DFT results

V4MoFe in P4/mmm, (001) surface, ending in V over V and Fe | DFT-r2SCAN | work function φ: 3.4 eV
BaAgGaGe2 in I-4m2, (100) surface, 6.9 Å film | TM | work function φ: 3.7 eV
Ta3Ge in I-4, (110) surface, ending in Ta over Ta, Ta and Ge | DFT-r2SCAN | work function φ: 3.9 eV
La$_4$MgCo in #216, (111) facet, top layer Mg$_3$Co, then 3 La | DFT-r2SCAN | work function φ: 2.7 eV